First-principles data

At the PBEsol+DMFT level, orthorhombic titanium monosulfide (TiS) (Pnma, no. 62) (on the lattice of TiSe) shows an electronic heat capacity coefficient γ of 3.498 mJ/(mol K²).

According to PET-MAD, harmonic, on a structure that the potential relaxed and DFT didn't, monoclinic CoRhZrTe6 (Cm, no. 8) has a ratio of the lowest phonon gap's upper edge to its lower (1 if there is no gap) by a learned potential of 1.07, a zero-point energy by a learned potential of 24.3 meV per atom and a vibrational entropy at 298 K by a learned potential of 360.9 J/(mol K).

At the PBEsol+DMFT level, tetragonal TiCuAl2 (P4/mmm, no. 123) (on the lattice of TiPtAl2) shows an electronic heat capacity coefficient γ of 7.172 mJ/(mol K²).

According to r²SCAN, monoclinic Fe2Pd8As (C2/m, no. 12) has an energy above hull of 64 meV/atom, a cohesive energy of 4.28 eV/atom, a states at Fermi level of 0.53 per eV per atom, an unenhanced Sommerfeld coefficient of 13.9 mJ/(mol K²) and a density of 10.65 g/cm³.

At the r2SCAN+rVV10 level, LaAlTe3 (C2/m) shows a vibrational entropy (50 K) of 38.5 J/(mol K), a vibrational entropy (100 K) of 92.0 J/(mol K), a vibrational entropy (200 K) of 164.0 J/(mol K), a vibrational entropy (298 K) of 210.5 J/(mol K), a vibrational entropy (600 K) of 295.5 J/(mol K) and a vibrational entropy (1000 K) of 358.5 J/(mol K).

According to r²SCAN, cubic ScZrCuGa (F-43m, no. 216) has an energy above hull of 87 meV/atom, a cohesive energy of 4.52 eV/atom, a states at Fermi level of 0.44 per eV per atom, an unenhanced Sommerfeld coefficient of 4.12 mJ/(mol K²) and a density of 6.23 g/cm³.

When YRh4B4 (CeCo4B4 type, P42/nmc) is measured, the Sommerfeld coefficient is 27.99 mJ/(mol K²) (heat capacity). At the r2SCAN with the coupling to phonons level, tetragonal YRh4B4 (P42/n, no. 86) shows a Sommerfeld coefficient γ in r2SCAN, with any correction for spin-orbit coupling of 6.35 mJ/(mol K²).

At the r²SCAN level, orthorhombic Mg8In3Ga2 (Cmmm, no. 65) shows an energy above hull of 43 meV/atom, a cohesive energy of 2.15 eV/atom, a states at Fermi level of 0.28 per eV per atom, an unenhanced Sommerfeld coefficient of 8.7 mJ/(mol K²) and a density of 3.73 g/cm³.

At the r²SCAN level, NiZnGe (P4/nmm) shows an energy above hull of 48 meV/atom, a cohesive energy of 3.50 eV/atom, a states at Fermi level of 0.50 per eV per atom, an unenhanced Sommerfeld coefficient of 3.54 mJ/(mol K²) and a density of 7.75 g/cm³.

At the r2SCAN+rVV10 level, tetragonal Li3Ba2GaBi4 (P-4m2, no. 115) shows an energy above hull of 3 meV/atom, a cohesive energy of 3.01 eV/atom, a states at Fermi level of 0.17 per eV per atom, an unenhanced Sommerfeld coefficient of 4.1 mJ/(mol K²), a density of 7.07 g/cm³ and a formation energy with spin-orbit coupling of -0.746 eV/atom.

At the r²SCAN level, Hf6CoTe2 (P-62m) shows an energy above hull of 6 meV/atom, a cohesive energy of 5.74 eV/atom, a states at Fermi level of 0.48 per eV per atom, an unenhanced Sommerfeld coefficient of 10.26 mJ/(mol K²), a density of 12.59 g/cm³ and a formation energy with spin-orbit coupling of -0.471 eV/atom.

According to r²SCAN, cubic MnRuRhGa (F-43m, no. 216) has an energy above hull of 11 meV/atom, a cohesive energy of 4.95 eV/atom, a states at Fermi level of 0.49 per eV per atom, an unenhanced Sommerfeld coefficient of 4.68 mJ/(mol K²) and a density of 10.13 g/cm³.

According to r²SCAN, monoclinic Pd4Pt3Ag (C2/m, no. 12) has an energy above hull of 38 meV/atom, a cohesive energy of 4.55 eV/atom, a states at Fermi level of 1.28 per eV per atom, an unenhanced Sommerfeld coefficient of 24.24 mJ/(mol K²), a density of 15.16 g/cm³ and a formation energy with spin-orbit coupling of -0.022 eV/atom.

According to r2SCAN+rVV10, amorphous Y76Zr17Si7 oxide (remark: a learned potential made the glass) has a vibrational entropy at 300 K of 2.45 k_B per atom and a zero-point energy of 64.0 meV/atom.

According to r²SCAN, mu-Nb7Co6 has an energy above hull of 41 meV/atom, a cohesive energy of 5.72 eV/atom, a states at Fermi level of 0.94 per eV per atom, an unenhanced Sommerfeld coefficient of 28.7 mJ/(mol K²) and a density of 8.92 g/cm³.

According to PBEsol+DMFT, tetragonal Ca4Fe4P4CN3 (I4mm, no. 107) has an electronic heat capacity coefficient γ of 12.91 mJ/(mol K²).

At the PBEsol+DMFT level, an orthorhombic W3MoN4(010) slab (Pmn21, no. 31) (11.4 Å film) shows an electronic heat capacity coefficient γ of 8.328 mJ/(mol K²).

At the PBEsol+DMFT level, Y2CoIr2Rh (C2/m) shows an electronic heat capacity coefficient γ of 11.826 mJ/(mol K²).

According to r²SCAN, monoclinic Y2IrO6 (P21/c, no. 14) has a vibrational entropy (50 K) of 14.4 J/(mol K), a vibrational entropy (100 K) of 48.6 J/(mol K), a vibrational entropy (200 K) of 121.5 J/(mol K), a vibrational entropy (298 K) of 183.6 J/(mol K), a vibrational entropy (600 K) of 319.5 J/(mol K) and a vibrational entropy (1000 K) of 429.3 J/(mol K).

At the r²SCAN level, Ta2Co (I4/mcm) shows an isochoric heat capacity (50 K) of 22.8 J/(mol K), an isochoric heat capacity (100 K) of 49.8 J/(mol K), an isochoric heat capacity (200 K) of 66.6 J/(mol K), an isochoric heat capacity (298 K) of 70.8 J/(mol K), an isochoric heat capacity (600 K) of 73.8 J/(mol K) and an isochoric heat capacity (1000 K) of 74.4 J/(mol K).

At the r2SCAN, harmonic level, hexagonal Ca2Pd6P3 (P-62m, no. 189) shows a ratio of the lowest phonon gap's upper edge to its lower (1 if there is no gap) by r2SCAN of 1.14, a zero-point energy by r2SCAN of 33.3 meV per atom and a vibrational entropy at 298 K by r2SCAN of 359 J/(mol K).

According to r2SCAN+rVV10, elpasolite CLYC (Cs2LiYCl6) (Fm-3m, no. 225) has an isochoric heat capacity (50 K) of 109 J/(mol K), an isochoric heat capacity (100 K) of 180 J/(mol K), an isochoric heat capacity (200 K) of 226 J/(mol K), an isochoric heat capacity (298 K) of 238 J/(mol K), an isochoric heat capacity (600 K) of 247 J/(mol K) and an isochoric heat capacity (1000 K) of 248 J/(mol K).

At the r²SCAN level, rhombohedral BaHfP2 (R-3m, no. 166) shows an energy above hull of 17 meV/atom, a cohesive energy of 5.11 eV/atom, a states at Fermi level of 0.12 per eV per atom, an unenhanced Sommerfeld coefficient of 1.12 mJ/(mol K²), a density of 6.38 g/cm³ and a formation energy with spin-orbit coupling of -1.320 eV/atom.

According to r²SCAN, tetragonal Ca2TiRh5Si2 (P4/mbm, no. 127) has an energy above hull of 61 meV/atom, a cohesive energy of 5.36 eV/atom, a states at Fermi level of 0.30 per eV per atom, an unenhanced Sommerfeld coefficient of 7.1 mJ/(mol K²) and a density of 7.25 g/cm³.

According to r2SCAN+rVV10, tetragonal Tl3Au2Br7 (I4/mmm, no. 139) has an energy above hull of 44 meV/atom, a cohesive energy of 2.64 eV/atom, a states at Fermi level of 0.12 per eV per atom, an unenhanced Sommerfeld coefficient of 3.5 mJ/(mol K²), a density of 7.04 g/cm³ and a formation energy with spin-orbit coupling of -0.497 eV/atom.

According to r2SCAN+U, bilayer Ruddlesden–Popper La327 (La3Ni2O7) (Cmcm, no. 63) has an energy above hull of 5 meV/atom, a states at Fermi level of 0.12 per eV per atom, an unenhanced Sommerfeld coefficient of 3.4 mJ/(mol K²) and a density of 7.06 g/cm³.

According to r²SCAN, Ti6CrRu5 (Immm) has an energy above hull of 22 meV/atom, a cohesive energy of 5.94 eV/atom, a states at Fermi level of 0.56 per eV per atom, an unenhanced Sommerfeld coefficient of 15.8 mJ/(mol K²) and a density of 8.11 g/cm³.

At the r²SCAN level, hexagonal VRhGa (P-62m, no. 189) shows an energy above hull of 42 meV/atom, a cohesive energy of 4.83 eV/atom, a states at Fermi level of 0.21 per eV per atom, an unenhanced Sommerfeld coefficient of 1.47 mJ/(mol K²) and a density of 8.91 g/cm³.

According to GGA-PBEsol, MgCdGe2P4 (I-4) has a mean electronic relative permittivity of 11.05, a mean linear thermal expansion coefficient at 300 K of 4.191 10⁻⁶/K, a mean Grüneisen parameter at 300 K of 0.537, a heat capacity at constant pressure at 300 K of 176.56 J/(mol K), an entropy at 298.15 K of 226.96 J/(mol K) and a long-wavelength refractive index (mean over directions) of 3.325.

According to GGA-PBEsol, rhombohedral Ge3Sn (R3m, no. 160) has an entropy at 298.15 K of 142.08 J/(mol K).

At the r²SCAN level, tetragonal Zr5CuIn4 (P4/mmm, no. 123) shows an energy above hull of 34 meV/atom, a cohesive energy of 4.56 eV/atom, a states at Fermi level of 0.57 per eV per atom, an unenhanced Sommerfeld coefficient of 13.4 mJ/(mol K²) and a density of 7.76 g/cm³.

According to GGA-PBEsol, monoclinic SnAu2Sb (Pm, no. 6) has a lowest optical phonon at the zone centre (negative if imaginary) of 36.49 cm⁻¹, a mean linear thermal expansion coefficient at 300 K of 16.72 10⁻⁶/K, a mean Grüneisen parameter at 300 K of 2.544, a heat capacity at constant pressure at 300 K of 103.32 J/(mol K) and an entropy at 298.15 K of 201.60 J/(mol K).